Calculated properties

DFT (r2SCAN) run on FrTaB2O6 (Pmn21, orthorhombic) finished: density = 5.86 g/cm³, energy above competing phases = -15 meV/atom